formula  symmetry  method  remark  total spin moment per formula unit [μB]
higher manganese silicide Mn₁₅Si₂₆  -  r2SCAN meta-GGA  in its own antiferromagnetic order  0.00
Ir₃₂In₁₅B₃₂P  C2/m, #12  r2SCAN meta-GGA  -  0.00
Ba2Sr2CaTi5O15  Pm  HSE06 hybrid DFT  -  0.00
RbNaNpCl₅  C2/c, #15  r2SCAN+U  -  4.0
NpP₂  P4/nmm, #129  r2SCAN meta-GGA  another spin order may be lower  2.93
MnFeB₈  P2/m, #10  HSE06 hybrid DFT  another spin order may be lower  0.67
MgFe₂O₃  Cmcm, #63  r2SCAN+U  -  0.00
LaCuSi  P6̄m2, #187  r2SCAN+rVV10  -  0.00
langasite-type La₃Zn₃SbSi₂O₁₄  -  HSE06 hybrid DFT  -  0.00
MoSeCl₃  C2/c, #15  DFT (PBE)  -  0.00
MnNiSTe  P3m1  HSE03  doubtful; another spin order may be lower  3.0
Fe₂Pt₂O₇  C2/c, #15  r2SCAN+U  -  0.00
La4Sb3Te  I4/mmm  r2SCAN+rVV10  -  0.00
Sc₂ZrTiAg₈  I4/mmm, #139  r2SCAN meta-GGA  another spin order may be lower  1.39
LiRu  Pm-3m  r2SCAN meta-GGA  -  1.6
K₂BaMnV₂O₈  P3̄m1, #164  r2SCAN+U  -  5.00
MgZrO3  R3c  HSE06 hybrid DFT  -  0.00
Li₄FeCoN₂  P3̄m1, #164  r2SCAN meta-GGA  -  0.00
TlPbI₃  R3̄, #148  r2SCAN meta-GGA  -  0.00
La₃Ge  Pm3̄m, #221  DFT (PBE)  -  0.00
hexagonal RbNiF₃  P6₃/mmc, #194  r2SCAN+U  -  0.67
Fe₃Cu  Pmm2, #25  DFT-LDA  doubtful; another spin order may be lower  2.32
Cs₃Sn₂I₇  I4/mmm, #139  r2SCAN+rVV10  -  0.00
GdAu₃O₆  C2/c, #15  r2SCAN meta-GGA  the magnetic order is undecided  0.00